Simulation summary

| compound | space group | method | result |
|---|---|---|---|
| Ir3Co | Pm-3m | DFT (r2SCAN) | cell volume V (4 atoms) 53.47 Å³; volume per atom 13.37 Å³ |
| YCaBaAsO6 | F-43m | DFT-PBE | cell volume V 543.5 Å³; number of formula units Z 4 |
| ScYN2 | Pmmm | SevenNet-l3i5 (machine-learned potential) | cell volume V 158.7 Å³; number of atoms in the cell 12 |
| ScOBiS2 | P4/nmm | r²SCAN+D3(BJ) | cell volume V (10 atoms) 199.0 Å³ |
| Ti4TeS3 | P-6m2 | SevenNet-0 (machine-learned potential) | cell volume V 130.7 Å³; number of formula units Z 1 |
| W2Nb5 | R-3m | HISS | cell volume V (hexagonal axes, Z = 3) 360.6 Å³; volume per atom 17.17 Å³ |
| GaBNP | P3m1 | r²SCAN+rVV10 | cell volume V (Z = 1) 52.74 Å³ |
| orthorhombic SiS2 | - | rev-vdW-DF2 | cell volume V 289.4 Å³; number of formula units Z 4; volume per atom 24.12 Å³ |